| compound | space group | method | plasma frequency [eV] | root mean square (RMS) electron velocity on the Fermi surface [×10⁵ m/s] | resistivity–mean free path product (ρλ) [×10⁻¹⁶ Ω m²] | ωp,min [eV] | maximum plasma energy ħω_p [eV] | ρ × λ (best axis) [×10⁻¹⁶ Ω m²] |
|---|---|---|---|---|---|---|---|---|
| Ca₂RhAs₂ | C2/m | r2SCAN meta-GGA | 2.27 | 3.36 | 35.4 | 1.44 | 2.72 | 26.0 |
| HfZrNi₄In₂ | P6̄m2 | r2SCAN meta-GGA | 4.37 | 4.38 | 11.7 | 3.90 | 4.58 | 10.8 |
| Tm₅Pd₂In₄ | Pbam | r2SCAN meta-GGA | 3.03 | 3.90 | 23.1 | 1.88 | 4.28 | 13.4 |
| Y₂Ni₄CuGa₃ | P4̄m2 | r2SCAN meta-GGA | 4.19 | 4.19 | 12.9 | 3.30 | 4.58 | 10.5 |
| Ga₇Sn₆ | R3̄m | r2SCAN meta-GGA | 7.39 | 10.8 | 10.4 | 5.77 | 8.08 | 8.97 |
| LaCoNiP₂ | I4̄m2 | r2SCAN meta-GGA | 3.98 | 4.73 | 15.7 | 3.75 | 4.09 | 15.4 |
| Pd8Al2Sb | Imm2 | r2SCAN meta-GGA | 4.72 | 5.64 | 13.1 | 4.47 | 5.14 | 11.4 |
| Hf₂TiNi₂Pd₂P₄ | Pm | r2SCAN meta-GGA | 0.90 | 1.95 | 129 | 0.69 | 1.02 | 92.2 |
| LaPd4In2Sn | R-3m | r2SCAN meta-GGA | 5.20 | 6.33 | 12.7 | 3.98 | 5.71 | 10.9 |
| VCuSi₂ | P4/nmm | r2SCAN meta-GGA | 1.57 | 2.49 | 61.4 | 1.47 | 1.76 | 53.3 |
| YbAuCd | Pnma | r2SCAN meta-GGA | 3.49 | 3.93 | 17.2 | 3.26 | 3.85 | 13.5 |
| Ti₄Rh₅Ga | P4/mmm | r2SCAN meta-GGA | 4.42 | 3.37 | 9.02 | 1.21 | 5.35 | 6.19 |
| Am₂(CN₂)₃ | C2/m | r2SCAN meta-GGA | 0.40 | 0.95 | 316 | 0.17 | 0.60 | 151 |
| Ca₂Pt₂Ge | C2/c | r2SCAN meta-GGA | 3.54 | 4.68 | 19.9 | 2.34 | 5.15 | 10.3 |
| Ti₃NbSb | P1̄ | r2SCAN meta-GGA | 1.66 | 1.68 | 33.1 | 1.47 | 1.95 | 26.0 |
| Pt₃Bi₂Sb | Cmcm | r2SCAN meta-GGA | 5.67 | 7.98 | 13.0 | 5.55 | 5.87 | 12.3 |